- Al3NP2 in P3m1: PET-MAD-S 1.6 (machine-learned potential) unit cell volume (6 atoms) 101.3 Å³